At the r2SCAN level, Ni3AsP [No. 14] shows a volume of the conventional unit cell (Z = 4) of 252.8 Å³ and a volume per atom of 12.64 Å³.
According to r²SCAN+rVV10, K2CrBr4 [No. 123] has a volume of the conventional unit cell of 233.8 Å³, a number of atoms in the cell of 7 and a volume per atom of 33.40 Å³.
According to HSE06, CuGe2P3 [No. 9] has a volume of the conventional unit cell (Z = 4) of 461.8 Å³.
At the PBEsol level, CdMg2O3 [No. 156] shows a volume of the conventional unit cell (Z = 2) of 159.6 Å³.
According to CHGNet 0.3.0 (machine-learned potential), Ta2AlC MAX phase [P63/mmc] has a volume of the conventional unit cell of 116.1 Å³, a number of formula units Z of 2 and a volume per atom of 14.51 Å³.
At the PBEsol level, Cd2SSe [No. 123] shows a volume of the conventional unit cell of 84.33 Å³ and a number of formula units Z of 1.
According to r2SCAN, SrPo(BO3)2 [R-3] has a volume of the conventional unit cell (hexagonal axes, Z = 3) of 395.7 Å³.
According to HSE06, Ba2CuAl2 [No. 166] has a volume of the conventional unit cell (hexagonal axes) of 508.8 Å³ and a number of atoms in the cell of 15.